CoNbB [P-62m]; r2SCAN with spin–orbit coupling; orbital magnetic moment of cobalt with spins along c: 0.037 μ_B; orbital magnetic moment of cobalt with spins along the a axis: 0.045 μ_B
NbTaCu6S8 [P-4m2]; DFT (r2SCAN); formation enthalpy: -0.7 eV atom⁻¹